crystal & functional & remark & result & experiment \\
\hline
Pm$\bar{3}$m RuAl(110)/P6$_3$mc AlN(11$\bar{2}$0) contact, coincidence cell 2 & r2SCAN+rVV10 with HSE06 band edges & this method failed a lab check: a barrier's change between two metals on one substrate & electron barrier 3.02 eV; hole barrier 2.62 eV & - \\
Pm-3m TmMg(100) on P4/nmm SrHCl(001) & r2SCAN+rVV10 with HSE06 band edges & this method failed a lab check: a barrier's change between two metals on one substrate; 4f levels left out & electron barrier 0.66 eV; hole barrier 4.39 eV & - \\
P63mc MoN(11-20) on Fd-3m Mg2GeO4(111) & r2SCAN+rVV10 with HSE06 band edges & this method failed a lab check: a barrier's change between two metals on one substrate & electron barrier 0.32 eV; hole barrier 4.93 eV & - \\
a-Al$_{0.6}$Si$_{0.4}$O$_{1.24}$N$_{0.31}$/4H-SiC & r2SCAN with hybrid band edges & a learned potential made the glass; this method failed a lab check: barrier for electrons & electron barrier 1.497 eV & - \\
P6$_2$22 NbSi$_2$(0001)/Fd$\bar{3}$m Ge(100) contact, coincidence cell 3 & r2SCAN+rVV10 with HSE06 band edges & this method failed a lab check: a barrier's change between two metals on one substrate & electron barrier 0.656 eV; hole barrier 0.0145 eV & - \\
I4$_1$md TaP(001)/Pm$\bar{3}$m BaSnO$_3$(100) contact & r2SCAN+rVV10 with HSE06 band edges & this method failed a lab check: a barrier's change between two metals on one substrate & electron barrier -0.822 eV; hole barrier 3.41 eV & - \\
TaNi3 on α-Ga2O3(11-20) & r2SCAN with HSE06 band edges & this method failed its lab check & electron barrier 0.52 eV; hole barrier 4.10 eV & - \\
CuPd(110) on Ga$_2$O$_3$(01$\bar{1}$2) (corundum type) & r2SCAN+rVV10 with HSE06 band edges & - & electron barrier 1.52 eV & - \\
Ni(001) on HfO$_2$(210) (polar orthorhombic hafnia type) & r2SCAN+rVV10 with HSE06 band edges & - & electron barrier 2.66 eV & Ni on HfO2: Schottky barrier for electrons 3.4 eV (ALD film on (100) Si, internal photoemission) \\
ScNi–H-terminated diamond(100) interface & r2SCAN with HSE06 band edges & this method failed its lab check & electron barrier 3.65 eV; hole barrier 1.64 eV & - \\
Ir(111) on rhombohedral oxyfluoride-type YOF(0001) & r2SCAN+rVV10 with HSE06 band edges & - & electron barrier 3.85 eV & - \\
PdSi on GaN(0001) & r2SCAN with HSE06 band edges & this method failed its lab check & electron barrier 1.02 eV; hole barrier 2.14 eV & - \\
Pbcn W$_2$C(101)/F$\bar{4}$3m BAs(111)B contact, coincidence cell 2 & r2SCAN+rVV10 with HSE06 band edges & this method failed a lab check: a barrier's change between two metals on one substrate & electron barrier 1.29 eV; hole barrier 0.463 eV & - \\
1L-MoTe$_2$/VS$_2$ & r2SCAN+rVV10 with HSE06 band edges & this method failed a lab check: a barrier's change between two contacts, against spectra & electron barrier 1.312 eV; hole barrier 0.064 eV & - \\
MoRh3 on F-terminated diamond(001) & r2SCAN with HSE06 band edges & this method failed its lab check & electron barrier 1.25 eV; hole barrier 4.04 eV & - \\
1L-Sb$_2$Te$_3$/PtTe$_2$ & r2SCAN+rVV10 with HSE06 band edges & this method failed a lab check: a barrier's change between two contacts, against spectra & electron barrier -0.071 eV; hole barrier 0.805 eV & - \\
P4/mcc NbTe$_4$(100)/P2/c YTaO$_4$(11$\bar{1}$) contact & r2SCAN+rVV10 with HSE06 band edges & this method failed a lab check: a barrier's change between two metals on one substrate & electron barrier 1.92 eV; hole barrier 3.71 eV & - \\
Cmcm NiB(010)/P4$_2$/mnm MgSb$_2$O$_6$(100) contact & r2SCAN+rVV10 with HSE06 band edges & this method failed a lab check: a barrier's change between two metals on one substrate & electron barrier 0.137 eV; hole barrier 3.13 eV & - \\
Fm$\bar{3}$m CoSi$_2$(111)/P4/nmm SnO(001) contact & r2SCAN+rVV10 with HSE06 band edges & this method failed a lab check: a barrier's change between two metals on one substrate & electron barrier -0.218 eV; hole barrier 0.460 eV & - \\
V–ZnTe(110) interface & r2SCAN with HSE06 band edges & this method failed a lab check: a barrier's change between two contacts on one III–V crystal; this method failed a lab check: a barrier's change between two nitrides or other such compounds on Si or Ge & electron barrier 0.795 eV; hole barrier 1.16 eV & - \\
1L-PtSe$_2$/ZrC(100) & r2SCAN+rVV10 with HSE06 band edges & this method failed a lab check: a barrier's change between two contacts, against spectra & electron barrier 0.439 eV; hole barrier 1.302 eV & - \\
Cmcm ZrSi(010)/I4/mmm Na$_3$PaF$_8$(001) contact & r2SCAN+rVV10 with HSE06 band edges & this method failed a lab check: a barrier's change between two metals on one substrate & electron barrier 2.57 eV; hole barrier 3.74 eV & - \\
Ni$_5$Ga$_3$–ZnSe(110) interface & r2SCAN with HSE06 band edges & this method failed its lab check & electron barrier 0.94 eV; hole barrier 1.35 eV & - \\
amorphous Al0.9Ti0.1O0.94N0.4 on GaSb & r2SCAN with hybrid band edges & a learned potential made the glass; this method failed its lab check & electron barrier 2.139 eV; hole barrier 2.726 eV & - \\